Computed values

Lu1 O1 P1 V1 [Pmma]; MACE-MPA-0+D3(BJ) (machine-learned potential); unit cell volume (8 atoms): 132.7 Å³
B1 Ni21 Pd7 [R3̄]; DFT-r2SCAN; unit cell volume (hexagonal axes, 87 atoms): 1007 Å³
K2 Mn2 O5 Rb4 [P4₂/mnm]; PBE+U; cell volume (Z = 2): 617.2 Å³
Cu1 Pd1 Sn1 Zn1 [I4̄m2]; DFT-r2SCAN; cell volume V (8 atoms): 123.3 Å³